With MACE-MPA-0 (machine-learned potential), we obtain for Na2LaLuO4 [I-4m2] a volume of the unit cell (16 atoms) of 236.4 Å³.
Calculations on ScInTe3 [P21/m] with r2SCAN meta-GGA yield a cell volume of 347.0 Å³ and a number of formula units Z of 2.
Calculations on Ta3NbO10 [Pm] with DFT (PBEsol) yield a unit cell volume of 193.4 Å³, a number of formula units Z of 1 and a volume per atom of 13.81 Å³.
With PET-OMAD-S (machine-learned potential), we obtain for Cu5PdP2As2 [Fmm2] a unit cell volume (Z = 4) of 645.9 Å³.
Calculations on GaAlO3 [R-3] with DFT (PBE) yield a unit cell volume (hexagonal axes) of 565.0 Å³, a number of formula units Z of 12 and a volume per atom of 9.417 Å³.
With DFT (PBEsol), we obtain for orthorhombic tridymite (SiO2) [C2221] a unit cell volume (24 atoms) of 367.1 Å³.
With r2SCAN meta-GGA, we obtain for Ba2RuAu [R3m] a cell volume V (hexagonal axes, 12 atoms) of 468.5 Å³.
With r2SCAN meta-GGA, we obtain for CaIrSn2 [Cmcm] a unit cell volume of 356.0 Å³ and a number of formula units Z of 4.
Calculations on Hf3CN2 [Immm] with PET-OMat-S (machine-learned potential) yield a cell volume V (12 atoms) of 143.6 Å³ and a volume per atom of 11.97 Å³.
With r2SCAN meta-GGA, we obtain for Cs3Mg2Cl7 [I4/mmm] a cell volume V (Z = 2) of 703.4 Å³.
Calculations on NaSnN [P63mc] with r2SCAN+rVV10 yield a volume of the unit cell (6 atoms) of 103.0 Å³.
Calculations on La2ScLuO6 [Pm] with CHGNet 0.3.0 (machine-learned potential) yield a cell volume V (10 atoms) of 148.1 Å³ and a volume per atom of 14.81 Å³.